DFT results

crystal & system & functional & ΔE_ads of undissociated N2 at the r²SCAN level [eV] \\
\hline
cubic Laves phase YIr2 & (311) face & r²SCAN & -1.46 \\